First-principles data

Q: What does r2SCAN+rVV10 give for a-(HfO2)0.913(Al2O3)0.043(La2O3)0.043 (remark: a learned potential made the glass)?
A: The mass density is 8.739 g/cm3, the E is 142.663 GPa, the mean cation coordination number is 6.271, the avg. bond length is 2.127 Å and the formation energy is -3.697 eV/atom.

Q: What does HSE06 give for Ru2Pt [Immm]?
A: The lowest zone-centre optic mode frequency (negative when imaginary) is 127.5 1/cm.

Task: estimate the r2SCAN + spin-orbit coupling result for FeIr4Ga3 [P4/mmm].
Answer: spin magnetization μ₀M 0.49 T

Q: What does r²SCAN give for Rb2NbF6 [P-3m1]?
A: The average niobium spin moment with its induced spin polarisation included is 1 Bohr magnetons.

Task: estimate the r2SCAN+rVV10 result for a-(SnO2)0.517(SiO2)0.333(Ga2O3)0.149 (remark: a learned potential made the glass; this method failed its lab check; its conductivities tend to be low).
Answer: 100 K thermal conductivity by the Allen-Feldman (AF) method 0.376 W/m-K, 150 K thermal conductivity by the Allen-Feldman (AF) method 0.488 W/m-K, 200 K thermal conductivity by the Allen-Feldman (AF) method 0.562 W/m-K, 250 K thermal conductivity by the Allen-Feldman (AF) method 0.613 W/m-K, 400 K thermal conductivity by the Allen-Feldman (AF) method 0.695 W/m-K and 500 K thermal conductivity by the Allen-Feldman (AF) method 0.722 W/m-K

Q: What does r2SCAN with HSE06 band edges give for a Nb-for-Hf substitution in Y4Hf3O12 [P-1] (site 2i at 0.49 0.99 0.75)?
A: The number of unpaired electrons (q = +1) is 0.00, the number of unpaired electrons (q = 0) is 1, the number of unpaired electrons (q = -1) is 2 and the number of unpaired electrons (q = -3) is 2.

Q: What does GGA-PBEsol give for SnGe4Se4Te [R3m] (+1.5% biaxial strain in the (0001) plane, other dimensions held) (remark: without LO-TO splitting)?
A: The top zone-centre optical mode is 181 1/cm.

Task: estimate the r²SCAN result for Cu2GeTeS2 [Imm2].
Answer: electron effective mass 0.29 m₀

Q: What does HSE06 + spin-orbit coupling give for holes in kesterite Ag2ZnSnS4?
A: The thermopower S with 1e+18 carriers/cm³ at 900 K is 726 μV/K, the thermopower S with 1e+19 carriers/cm³ at 900 K is 528 μV/K, the thermopower S with 1e+20 carriers/cm³ at 900 K is 335 μV/K and the thermopower S with 1e+21 carriers/cm³ at 900 K is 162 μV/K.

Task: estimate the HSE06 result for Ag2InAlTe4 [I-4].
Answer: calculated smallest direct gap 1.52 eV

Q: What does r²SCAN give for ZrIrCuAl [F-43m]?
A: The elastic modulus c11 is 216 GPa, the elastic modulus c12 is 158 GPa and the elastic modulus c44 is 42.7 GPa.

Q: What does r2SCAN+rVV10 give for I-4 Ni3P(110) on Imma Zn2SnO4(001) [spinel (100)]?
A: The shortest nearest-neighbour distance across the interface is 1.62 Å and the interface dipole is 0.50 eV.